W3Te2Se4 (#187), Sm atom occupying a W lattice site (Sm(W)), 2h (1/3, 2/3, z) site with z = 0.33; r2SCAN+rVV10 with HSE06 band edges (remark: further charges may be stable); unpaired electrons outside 4f shells (charge 0) 1
TbErAg2Se4 (#35), Zr atom occupying a Tb lattice site (Zr(Tb)); r2SCAN with HSE06 band edges (remark: further charges may be stable); unpaired electrons outside 4f shells (charge +1) 0.00; unpaired electrons outside 4f shells (charge 0) 1
Al2GeO4F2 (Pnma), Sm on Al's site; r2SCAN with HSE06 band edges; unpaired electrons outside 4f shells (charge +1) 1; unpaired electrons outside 4f shells (charge 0) 0.00; unpaired electrons outside 4f shells (charge -2) 0.00